With r2SCAN+U, we obtain for BaTm₂NiO₅ (space group Immm) a total mag. moment w/o 4f contribution of 0.00 μB per formula unit.